Calculated properties

At the hybrid DFT (HSE06) level, Ba3YWAs5 [P-1, no. 2] shows a unit cell volume of 626.4 Å³, a number of formula units Z of 2 and a volume per atom of 31.32 Å³.
According to PET-OMat-S (machine-learned potential), CuAl [Pm-3m] has a unit cell volume (2 atoms) of 26.36 Å³.
According to Stillinger-Weber (force field), Cd2Hg6S5Te3 [P3m1, no. 156] has a unit cell volume of 447.0 Å³ and a number of atoms in the cell of 16.
According to DFT (PBE), Zr2TiAl3Si4 [Cmmm, no. 65] has a unit cell volume of 325.6 Å³ and a number of formula units Z of 2.
According to DFT (r2SCAN), LaPtPdIn [P63mc, no. 186] has a unit cell volume of 176.3 Å³ and a number of atoms in the cell of 8.
At the DFT (r2SCAN) level, BiGa32Al15O72 [P3, no. 143] shows a unit cell volume (Z = 1) of 1128 Å³.
According to r2SCAN+D4, α-cadmium sulfate has a unit cell volume (Z = 2) of 144.7 Å³.
At the PET-MAD-S 1.6 (machine-learned potential) level, InGa3As2Sb2 [Fmm2, no. 42] shows a unit cell volume of 868.8 Å³ and a number of formula units Z of 4.
According to PET-OMAD-S+D3(BJ) (machine-learned potential), Ag3AuAl4S2Te6 [P1, no. 1] has a unit cell volume of 411.9 Å³ and a number of formula units Z of 1.
According to MACE-MPA-0 (machine-learned potential), ZrC [P63/mmc] has a unit cell volume (4 atoms) of 51.90 Å³.
At the DFT (r2SCAN) level, Zr6ON [P-31c] shows a unit cell volume of 290.4 Å³ and a number of atoms in the cell of 16.
According to DFT (PBEsol), rhombohedral Bi2Se3 [R-3m] has a unit cell volume (hexagonal axes, 15 atoms) of 424.1 Å³.
According to PW91, Pt2AlCu9 [P4/mmm] has a unit cell volume (Z = 1) of 152.7 Å³.
At the optB88-vdW level, Ta2Al3In [Fmmm, no. 69] shows a unit cell volume of 539.4 Å³, a number of formula units Z of 4 and a volume per atom of 22.47 Å³.
According to LAK, V6RuMo [P4/mmm, no. 123] has a unit cell volume (Z = 1) of 112.3 Å³ and a volume per atom of 14.04 Å³.
According to hybrid DFT (HSE06), Pd2Tl3 [P-3m1, no. 164] has a unit cell volume (Z = 1) of 111.3 Å³.
At the MACE-MPA-0 (machine-learned potential) level, WTiO4 [Cmmm, no. 65] (remark: doubtful: it relaxed to a cell whose proportions differ from the given one's by over 8%) shows a unit cell volume (12 atoms) of 138.7 Å³ and a volume per atom of 11.56 Å³.
At the PET-OMat-S (machine-learned potential) level, CaMgAgEu [F-43m] (remark: not the ground state) shows a unit cell volume of 461.5 Å³, a number of atoms in the cell of 16 and a volume per atom of 28.84 Å³.
According to SevenNet-0 (machine-learned potential), Co7IrGe8 [R3, no. 146] has a unit cell volume (hexagonal axes, 48 atoms) of 620.8 Å³.
At the DFT (LDA) level, Hf2ZrS4Se2 [Cm] shows a unit cell volume (Z = 2) of 390.5 Å³.
At the DFT (r2SCAN) level, Sm5Tl2 [Ibam, no. 72] shows a unit cell volume (28 atoms) of 858.8 Å³.
At the DFT (PBEsol) level, CuZnP [F-43m, no. 216] shows a unit cell volume of 174.6 Å³, a number of atoms in the cell of 12 and a volume per atom of 14.55 Å³.
According to DFT (PBEsol), Ga7As3PSb3 [P1] has a unit cell volume (14 atoms) of 352.0 Å³.
At the r2SCAN+rVV10 level, CsMnScSe3 [Cmcm, no. 63] shows a unit cell volume of 671.3 Å³ and a number of atoms in the cell of 24.
According to DFT (PBEsol), InTaO4 [I41/a] has a unit cell volume of 272.5 Å³ and a number of atoms in the cell of 24.
At the r2SCAN+rVV10 level, Ag2Te2Se5 [Ima2] shows a unit cell volume (36 atoms) of 999.0 Å³ and a volume per atom of 27.75 Å³.
According to DFT (r2SCAN), TiPt3 [I4/mmm, no. 139] has a unit cell volume of 120.9 Å³ and a number of atoms in the cell of 8.
At the PET-OMat-S+D3(BJ) (machine-learned potential) level, chalcopyrite Ga2PAs shows a unit cell volume of 343.9 Å³ and a number of formula units Z of 4.
At the DFT (r2SCAN) level, Al5PAs2Sb2 [R3m, no. 160] shows a unit cell volume (hexagonal axes) of 747.4 Å³, a number of formula units Z of 3 and a volume per atom of 24.91 Å³.
According to PBEsol+SOC, Pt2CdCu [P4/mmm, no. 123] has a unit cell volume (Z = 1) of 59.69 Å³ and a volume per atom of 14.92 Å³.
At the DFT (LDA) level, InAl2As2Sb [Imm2, no. 44] shows a unit cell volume (Z = 2) of 309.1 Å³.
According to r2SCAN+rVV10, Li3Pu2Br8 [P-1, no. 2] has a unit cell volume (13 atoms) of 364.3 Å³.